| formula | space group | functional | remark | result |
|---|---|---|---|---|
| Sr$_{7}$LaBi$_{6}$Br$_{2}$ | Fm-3m | r2SCAN+rVV10 | - | conventional cell volume 2387 Å³; number of formula units Z 4 |
| K3Al11O18 | C2 | r2SCAN+rVV10 | - | conventional cell volume (64 atoms) 737.3 Å³ |
| lithium tantalate | P4mm | SevenNet-0 (machine-learned potential) | - | conventional cell volume (Z = 1) 63.28 Å³ |
| AgPdNbO$_{4}$ | Cc | r²SCAN | - | conventional cell volume (140 atoms) 1733 Å³ |
| In5N2PAs2 | R3m | HSE03 | - | conventional cell volume (hexagonal axes) 670.0 Å³; number of atoms in the cell 30; volume per atom 22.33 Å³ |
| La$_{3}$YLu$_{2}$Se$_{3}$S$_{3}$ | Cm | HSE | - | conventional cell volume 573.3 Å³; number of atoms in the cell 24 |
| C$_{6}$H$_{6}$F$_{8}$O$_{6}$ | C2/c | PET-OMat-S+D3(BJ) (machine-learned potential) | - | conventional cell volume 1109 Å³; number of atoms in the cell 104 |
| CdSnSbAs | Cc | HSE06+D3 | - | conventional cell volume (16 atoms) 479.7 Å³ |
| GaGeO$_{2}$ | R-3m | r²SCAN | - | conventional cell volume (hexagonal axes) 141.7 Å³; number of atoms in the cell 12 |
| ZnSiSb$_{2}$ | I-42d | HSE06+D3 | - | conventional cell volume (16 atoms) 421.0 Å³; volume per atom 26.31 Å³ |
| BaMnSbSe$_{4}$ | P2$_{1}$/c | r²SCAN | - | conventional cell volume 799.7 Å³; number of atoms in the cell 28 |
| ZnTe | F-43m | bond-order (force field) | - | conventional cell volume 219.1 Å³; number of atoms in the cell 8; volume per atom 27.39 Å³ |
| TlSbTeO$_{6}$ | P312 | GGA-PBEsol | - | conventional cell volume 149.7 Å³; number of formula units Z 1 |
| V$_{2}$Cr$_{2}$SiB$_{6}$ | Cmmm | r²SCAN | - | conventional cell volume 180.6 Å³; number of formula units Z 2 |
| vanadium diselenide | P-3m1 | LDA | not the ground state | conventional cell volume 54.39 Å³; number of formula units Z 1; volume per atom 18.13 Å³ |
| Ba$_{4}$Mg$_{3}$AsO | I4/mcm | r2SCAN+rVV10 | - | conventional cell volume (36 atoms) 1223 Å³ |
| HfTiFe$_{3}$Sb$_{2}$ | R3m | vdW-DF3-opt2 | - | conventional cell volume (hexagonal axes) 321.0 Å³; number of formula units Z 3 |
| RuCu$_{3}$Al$_{5}$ | I-4m2 | r²SCAN | - | conventional cell volume (Z = 2) 277.7 Å³ |
| K$_{2}$PtSb$_{2}$ | Cmmm | r²SCAN | - | conventional cell volume (Z = 2) 320.7 Å³; volume per atom 32.07 Å³ |
| Ca$_{3}$GeO$_{5}$ | I4/mcm | rigid-ion Morse (force field) | - | conventional cell volume (Z = 4) 466.8 Å³; volume per atom 12.97 Å³ |
| Co$_{2}$PtPd$_{2}$Ni$_{3}$ | Pmm2 | PET-OMat-S (machine-learned potential) | - | conventional cell volume (Z = 1) 101.5 Å³; volume per atom 12.68 Å³ |
| Sc$_{2}$GaN$_{3}$ | Immm | GGA-PBEsol | - | conventional cell volume 127.6 Å³; number of formula units Z 2 |
| B1 zirconium carbide | - | r²SCAN | - | conventional cell volume 104.7 Å³; number of atoms in the cell 8; volume per atom 13.09 Å³ |
| Ag$_{3}$Fe$_{2}$O$_{5}$ | C2/m | r2SCAN+U | - | conventional cell volume (40 atoms) 513.2 Å³ |
| GeSnO4 | Pmn21 | SevenNet-l3i5 (machine-learned potential) | - | conventional cell volume (12 atoms) 133.8 Å³ |
| Mg$_{2}$CdZn$_{2}$Se$_{5}$ | R3m | GGA-PBEsol | - | conventional cell volume (hexagonal axes) 748.5 Å³; number of formula units Z 3 |
| L12 FeNi3 | Pm-3m | optB86b-vdW | - | conventional cell volume 43.40 Å³; number of formula units Z 1 |
| Ca$_{5}$In$_{3}$ | I4/mcm | r²SCAN | - | conventional cell volume (Z = 4) 1053 Å³; volume per atom 32.92 Å³ |
| Ni$_{2}$ZrO$_{4}$ | P1 | r2SCAN+U | - | conventional cell volume 228.7 Å³; number of formula units Z 3 |
| Y$_{2}$SbO$_{2}$ | I4/mmm | r²SCAN | - | conventional cell volume (Z = 2) 196.2 Å³ |
| BiSO$_{3}$F | P2$_{1}$/m | r²SCAN | - | conventional cell volume (12 atoms) 208.4 Å³; volume per atom 17.36 Å³ |
| LaHfN$_{2}$F | Imma | HSE | - | conventional cell volume 289.0 Å³; number of formula units Z 4; volume per atom 14.45 Å³ |